Computed values

Formula	Space group	System	Functional	Remark	Result
Nb2Ru2GeSi	#26	-	PET-OMat-S (machine-learned potential)	-	softest optical mode frequency at q = 0 (negative if unstable) 81.26 cm⁻¹
Sr6SiO8	#225	-	rigid-ion Morse (force field)	-	softest optical mode frequency at q = 0 (negative if unstable) 80.08 cm⁻¹
SrMg2ZnGa	#107	-	PBEsol	-	softest optical mode frequency at q = 0 (negative if unstable) 96.96 cm⁻¹
MnZnSn	P4/nmm	-	PBEsol	not the ground state	softest optical mode frequency at q = 0 (negative if unstable) 86.30 cm⁻¹
Ta3Mo2WB6	#5	-	PBEsol	-	softest optical mode frequency at q = 0 (negative if unstable) 152.3 cm⁻¹
MnFeB2	#44	-	MACE-MPA-0 (machine-learned potential)	-	softest optical mode frequency at q = 0 (negative if unstable) 199.3 cm⁻¹
Zn2HfO4	#12	biaxially strained by -0.5% in the (010) plane	PBEsol	-	softest optical mode frequency at q = 0 (negative if unstable) 78.10 cm⁻¹
BaSr2CaSe4	P2/m	-3% uniaxial strain along [100], other dimensions held	r2SCAN	-	softest optical mode frequency at q = 0 (negative if unstable) 63.15 cm⁻¹
AlTe	#225	[001] axis strained uniaxially by +1.5%	vdW-DF-C09	-	softest optical mode frequency at q = 0 (negative if unstable) 88.72 cm⁻¹
Ir3PtAl4	P4/mmm	-	PBEsol	-	softest optical mode frequency at q = 0 (negative if unstable) 49.63 cm⁻¹
MoSn2S6	R-3	-	r2SCAN+rVV10	-	softest optical mode frequency at q = 0 (negative if unstable) -95.37 cm⁻¹
Ge4Si3C	#6	biaxially strained by -3.6% in the (100) plane	r2SCAN	-	softest optical mode frequency at q = 0 (negative if unstable) 56.45 cm⁻¹
AgSnGaF6	#149	-	PBEsol	-	softest optical mode frequency at q = 0 (negative if unstable) -33.09 cm⁻¹; direction-averaged optical dielectric constant 3.158; polarization-averaged long-wavelength refractive index 1.777; double refraction (n_e − n_o) -0.019
Zr3SnO8	#215	-	HSE12s+SOC	-	softest optical mode frequency at q = 0 (negative if unstable) 125.7 cm⁻¹
Ni2Ga2Sn	#164	biaxially strained by -4.5% in the (0001) plane	PBEsol	-	softest optical mode frequency at q = 0 (negative if unstable) 133.3 cm⁻¹
YSI	#59	-	rev-vdW-DF2	-	softest optical mode frequency at q = 0 (negative if unstable) 38.26 cm⁻¹
CuAu-ordered GaAlN2	-	shear strain of +1.12% between the [100] and [001] directions	r2SCAN	-	softest optical mode frequency at q = 0 (negative if unstable) 261.7 cm⁻¹; average κ_L at room temperature 146.2 W/mK; κ_L (⊥ c, 300 K) 159.4 W/mK; c-axis lattice thermal conductivity at room temperature 120.0 W/mK; mean κ_lat of the monoisotopic crystal at room temperature 156.6 W/mK
Na3F2Cl	#164	-	PET-MAD-S 1.6 (machine-learned potential)	-	softest optical mode frequency at q = 0 (negative if unstable) 114.0 cm⁻¹
RbCsMgCl4	I4mm	-	r2SCAN	-	softest optical mode frequency at q = 0 (negative if unstable) 51.79 cm⁻¹; direction-averaged optical dielectric constant 2.532; polarization-averaged long-wavelength refractive index 1.591; double refraction (n_e − n_o) -0.015
CaYAgS3	C2/m	-	PBEsol	-	softest optical mode frequency at q = 0 (negative if unstable) 15.63 cm⁻¹
Sn6STe5	P-3m1	-	PET-OMat-S (machine-learned potential)	-	softest optical mode frequency at q = 0 (negative if unstable) -45.27 cm⁻¹
Sc4GeSe2P	#10	-	MACE-MPA-0 (machine-learned potential)	-	softest optical mode frequency at q = 0 (negative if unstable) 97.62 cm⁻¹
Y3Au2Ga	P4/mmm	-	PET-MAD-S 1.6 (machine-learned potential)	-	softest optical mode frequency at q = 0 (negative if unstable) 44.95 cm⁻¹
Ti2Pt2S3Se5	#6	-	r2SCAN+D3(BJ)	-	softest optical mode frequency at q = 0 (negative if unstable) -53.83 cm⁻¹